{"formula": "ReCoB", "sg": "Pnma, No. 62", "xc": "GGA-PBE", "net magnetic moment [μB/formula unit]": 0.00}
{"formula": "Bi3FeMo2O12", "sg": "C2/c, No. 15", "xc": "revPBE", "remark": "in its own antiferromagnetic order", "total magnetic moment [μB per formula unit]": 0.00}
{"formula": "Pu2InSi", "sg": "P4/mmm, No. 123", "xc": "PBEsol+SOC", "remark": "not the ground state", "total spin moment [μB/formula unit]": 0.00}
{"formula": "MoInO4", "sg": "I4_1md, No. 109", "xc": "GGA-PBEsol", "remark": "another spin order may be lower", "magnetic moment per formula unit [μB]": 0.92}
{"formula": "Cd2Sn2AsP3", "sg": "C2, No. 5", "xc": "r²SCAN", "total magnetic moment [μB/formula unit]": 0.00}
{"formula": "Sr2CuO2I2", "sg": "I4/mmm, No. 139", "xc": "r2SCAN+rVV10", "magnetic moment per formula unit [μB]": 0.00}
{"formula": "Ti3W2O11Cl2", "sg": "P2_1, No. 4", "xc": "r2SCAN+rVV10", "magnetic moment per formula unit [μB]": 0.00}
{"formula": "BaEuI2F2", "sg": "P4mm, No. 99", "xc": "r2SCAN+rVV10", "total magnetic moment per formula unit [μB]": 7.00}
{"formula": "La3As2S", "sg": "Immm, No. 71", "xc": "r²SCAN", "magnetic moment [μB per formula unit]": 0.00}
{"formula": "MnFePtCo", "sg": "P4mm", "xc": "LDA", "remark": "another spin order may be lower", "net moment [μB/formula unit]": 8.55}
{"formula": "Fe3Si2", "sg": "R-3m, No. 166", "xc": "r²SCAN", "remark": "other calculations of this phase find no net moment", "net moment [μB/formula unit]": 6.22}
{"formula": "CuGa3As2Te2", "sg": "P-4m2, No. 115", "xc": "r2SCAN+rVV10", "total spin moment [μB/formula unit]": 0.00}
{"formula": "K2CaGe2Te2O12", "sg": "R-3, No. 148", "xc": "HSE06+D3", "net magnetic moment per formula unit [μB]": 0.00}
{"formula": "Li3CuFe4O12", "sg": "Immm, No. 71", "xc": "r²SCAN", "total magnetic moment per formula unit [μB]": 0.00}
{"formula": "NiFeO2(OH)2", "sg": "Fdd2, No. 43", "xc": "r2SCAN+U", "remark": "the magnetic order is undecided", "net magnetic moment per formula unit [μB]": 1.00}
{"formula": "Li3B2I", "sg": "P6_3/mmc, No. 194", "xc": "r²SCAN", "total spin moment per formula unit [μB]": 0.25}
{"formula": "AgTcO(PO4)", "sg": "C2/c", "xc": "r²SCAN", "magnetic moment [μB/formula unit]": 0.00}
{"formula": "Cr2MoO9", "sg": "Cmmm, No. 65", "xc": "GGA-PBEsol", "net magnetic moment per formula unit [μB]": 0.20}
{"formula": "ZnBeF4", "sg": "P3_121, No. 152", "xc": "GGA-PBE", "net moment [μB/formula unit]": 0.00}
{"formula": "KCu4Te4", "sg": "Pmma, No. 51", "xc": "r²SCAN", "total spin moment [μB/formula unit]": 0.00}
{"formula": "LiAc2IrO6", "sg": "P2_1/c, No. 14", "xc": "r²SCAN", "total spin moment [μB per formula unit]": 2.0}
{"formula": "Rh4PdPt2", "sg": "R-3m, No. 166", "xc": "r²SCAN", "magnetic moment [μB per formula unit]": 1.07}
{"formula": "Y2Pt3Si", "sg": "P2_1/m, No. 11", "xc": "r²SCAN", "net magnetic moment per formula unit [μB]": 0.00}
{"formula": "Cd3BeS4", "sg": "P-43m", "xc": "r²SCAN", "net magnetic moment [μB/formula unit]": 0.00}